First-principles data

At the PET-OMAD-S (machine-learned potential) level, tetragonal CuLu3Sb2Te2 (P-4m2, no. 115) shows a lowest optical phonon at the zone centre (negative if imaginary) of -37.63 cm⁻¹. At the r2SCAN+U level, monoclinic VWO4 (C2/m, no. 12) shows a bulk modulus of 175 GPa.